First-principles data

Compound  Symmetry  Functional  Result
Ni$_{2}$AgAuSe$_{8}$ (nickel silver gold selenide)  C2/m  r²SCAN  conventional cell volume 507.7 Å³; number of formula units Z 2
A15 V$_{3}$Ge  -  PBEsol  conventional cell volume (Z = 2) 104.2 Å³
SrIrGe$_{3}$ (strontium iridium germanide)  Fmm2  HSE06  conventional cell volume 402.9 Å³; number of formula units Z 4; volume per atom 20.15 Å³
CoSn$_{2}$O$_{6}$ (cobalt tin oxide)  P2$_{1}$2$_{1}$2  r2SCAN+U+rVV10  conventional cell volume 799.9 Å³; number of atoms in the cell 72
langbeinite-type Rb$_{2}$Mg$_{2}$W$_{3}$O$_{12}$  -  r²SCAN  conventional cell volume 1269 Å³; number of atoms in the cell 76; volume per atom 16.70 Å³
ordered Hf$_{0.25}$Ti$_{0.75}$N  Cmmm  MACE-MPA-0 (machine-learned potential)  conventional cell volume (16 atoms) 162.5 Å³
ordered In$_{0.75}$Ga$_{0.25}$Bi  R-3m  PBEsol  conventional cell volume (hexagonal axes) 689.2 Å³; number of atoms in the cell 24
intermetallic TaW$_{2}$  I4/mmm  PET-MAD-S 1.6 (machine-learned potential)  conventional cell volume 99.24 Å³; number of atoms in the cell 6
intermetallic MoWFe$_{4}$Pt$_{6}$  I4/mmm  PBEsol  conventional cell volume 334.9 Å³; number of formula units Z 2; volume per atom 13.95 Å³
K3Sc2PaSe6  C2/m  r2SCAN+rVV10  conventional cell volume (24 atoms) 647.5 Å³
intermetallic SrYPt$_{2}$Ga$_{2}$  P-3m1  AM05  conventional cell volume 128.6 Å³; number of formula units Z 1
Nb4MoSb4  I4/m  r²SCAN  conventional cell volume 382.5 Å³; number of atoms in the cell 18
Mg4ZrAg5  P4/mmm  SevenNet-l3i5 (machine-learned potential)  conventional cell volume (Z = 1) 188.2 Å³
RbGdTe$_{2}$ (rubidium gadolinium telluride)  R-3m  r2SCAN+rVV10  conventional cell volume (hexagonal axes) 448.8 Å³; number of formula units Z 3
KGe$_{3}$P$_{3}$  Pnma  r2SCAN+rVV10  conventional cell volume (Z = 4) 670.0 Å³
TiV$_{2}$NbO$_{8}$ (titanium vanadium niobium oxide)  Pm  PW91  conventional cell volume (12 atoms) 199.8 Å³